DFT results

formula, space group, system, functional, remark, result
FrNbOBr4, C2, -, HSE06 hybrid DFT, -, calculated least direct gap 2.82 eV; calculated band gap with spin-orbit coupling 2.62 eV; calculated least direct gap with spin-orbit coupling 2.66 eV
GaInS2, R3m, -, PET-OMAD-S (machine-learned potential), -, shear modulus (Hill average) 24.09 GPa; Young's modulus (Hill average) 62.12 GPa; elastic constant C11 84.64 GPa; elastic constant C12 39.50 GPa; elastic constant C13 25.62 GPa; elastic constant C33 91.41 GPa
K2LiI2Br, Immm, -, HSE06 hybrid DFT, -, calculated band gap 5.0 eV
Hg5SeS4, P3m1, holes, r2SCAN+SOC, "The undoped crystal's own electrons and holes change the coefficient by 10 μV/K or more up to 10¹⁹ per cm³ at 300 K, up to 10²⁰ at 600 K and up to 10²⁰ at 900 K, and the second set's often at heavier doping and lower temperature too. Those values, of which some even have their sign reversed, hang on the gap, and on giving electrons and holes the same relaxation time. r2SCAN can close a real gap", Seebeck coefficient at 300 K (doping 1e+18 per cm³) -92 μV/K; Seebeck coefficient at 300 K (doping 1e+20 per cm³) 100 μV/K; Seebeck coefficient at 300 K (doping 1e+21 per cm³) 39 μV/K